Calculated properties

r2SCAN run on Y₃AsO₇ (space group Cmcm) (remark: has imaginary modes) finished: wavenumber of the most imaginary phonon mode = -31 1/cm, highest phonon frequency ω_max = 751 1/cm
r2SCAN run on Ga₂CoMn (space group P4/mmm) finished: abs. cross section per particle volume (small sphere in water, 400–700 nm) = 12 μm²/μm³, abs. cross section per particle volume (small sphere in water, 700–1350 nm) = 3.5 μm²/μm³
optB88-vdW run on IrBaSiO₆ (space group P312), in the BaIrGeO₆ lattice finished: density of states within about 0.2 eV of the Fermi energy = 0.668 states/eV per atom, spin polarisation of the electronic states near the Fermi level = 25.54 %, max. atomic spin moment ms = 0.544 μ_B
PBEsol run on AgBSe₂ (space group I4̄2d) finished: lowest q = 0 optical phonon frequency ν_opt (minus sign if imaginary) = 22.36 1/cm, mean electronic dielectric constant ε∞ = 9.400, static refractive index n(0) averaged over directions = 3.066, birefringence Δn (ne − no) = -0.141
r2SCAN+U run on VIn₂O₅ (space group Pna2₁) finished: average Bader volume of In = 12.0 Å³, average Bader volume of V = 7.0 Å³, average Bader volume of O = 12.6 Å³
r2SCAN+D3(BJ) run on SbNbSe₄ (space group C2/m), two-dimensional (2D) nanosheet, thickness of 2 layers finished: cleaving energy = 0.31 J m-2
r2SCAN run on half-Heusler BiPdHo finished: bulk/shear modulus ratio = 2.09, P-wave velocity VP = 3.68 km s⁻¹, shear-wave speed cs = 1.99 km s⁻¹, mean sound velocity vm = 2.22 km s⁻¹, θD = 228 K, amorphous limit of the lattice thermal conductivity = 0.50 W m⁻¹ K⁻¹
r2SCAN+rVV10 run on Sn₄InSb₇ (space group P3m1) finished: ratio of the second-largest to the largest principal plasma energy = 0.98, solar absorptivity of a planar surface = 16 %, light transmittance τv of a layer of thickness 10 nm under daylight illumination = 14 %, −Re(ε)/Im(ε) at a wavelength of 633 nm = 1.40, optical reflectivity at a wavelength of 633 nm = 83 %, reflectance difference between polarizations at 633 nm = 2 points
r2SCAN run on calcium magnesium oxide (CaMgO₂) (space group Pmmn) finished: theoretical density = 3.46 g/cm^3, E_hull (compound itself excluded from the hull) = 95 meV/atom, cohesive energy Ec = 5.37 eV/atom
r2SCAN run on Zn₂FeHf (space group Pnma) (remark: the magnetic order is undecided) finished: maximum local moment m_max = 2.49 μ_B, net magnetization = 0.00 T, modulus of the electron spin polarization P(EF) = 0.00 %, energy advantage of parallel spin alignment over the best alternative arrangement = -2 meV per magnetic atom
PBEsol run on CaBa₂B₂O₆ (space group R3̄m) (remark: doubtful: the cell is unstable against strain in DFT) finished: VRH shear modulus G = 23.99 GPa, Hill Young's modulus EH = 65.98 GPa, C11 = 180.6 GPa, C12 = 109.7 GPa, C13 = 56.78 GPa, C33 = 83.96 GPa
r2SCAN+D4 run on orthorhombic lanthanum indate (space group Pnma), under uniaxial strain of -0.75% in the [100] direction finished: calculated band gap Eg = 3.51 eV
HSE06 run on low quartz (silica), C_O–Mg_Si center (remark: C_O–Mg_Si(+2) has rearranged away from the named sites; C_O–Mg_Si(+2) may not be converged; shallow levels aren't counted) finished: most positive stable charge state = 2 e
r2SCAN+U run on VMnMg₂O₄ (space group Pmma) finished: magnetization M = 0.00 μB per atom
r2SCAN run on Ti4WIr5 (space group P4/mmm) finished: Ti 3d orbital occupancy per atom = 2.8, band center ε_3d − EF of occupied Ti states = -2.73 eV, W 5d orbital occupancy per atom = 4.9, band center ε_5d − EF of occupied W states = -3.27 eV, Ir 5d orbital occupancy per atom = 7.9, band center ε_5d − EF of occupied Ir states = -3.58 eV
r2SCAN run on YNbIr2Sb2 (space group Pmn21) (remark: signs depend on the cell's orientation) finished: piezoelectric stress constant (e15) = 0.19 C/m2, piezoelectric stress constant (e24) = 0.09 C/m2, piezoelectric stress constant (e31) = 0.30 C/m2, piezoelectric stress constant (e32) = 0.04 C/m2, piezoelectric stress constant (e33) = 0.22 C/m2